When V2Ru (I4/mmm) is calculated with PBEsol, the lowest optical phonon at the zone centre (negative if imaginary) is 200.6 cm⁻¹, the mean linear thermal expansion coefficient at 300 K is 6.467 10⁻⁶/K, the thermal expansion coefficient across the c axis at 300 K is 6.748 10⁻⁶/K, the thermal expansion coefficient along the c axis at 300 K is 5.904 10⁻⁶/K, the mean Grüneisen parameter at 300 K is 1.692 and the heat capacity at constant pressure at 300 K is 69.69 J/(mol K).

When rhombohedral Pd$_{4}$In$_{3}$ (R$\bar{3}$, rhombohedral) is calculated with r2SCAN, the energy above hull is 21 meV/atom, the cohesive energy is 3.94 eV/atom, the states at Fermi level is 0.37 per eV per atom, the unenhanced Sommerfeld coefficient is 6.02 mJ/(mol K²) and the density is 10.66 g/cm³.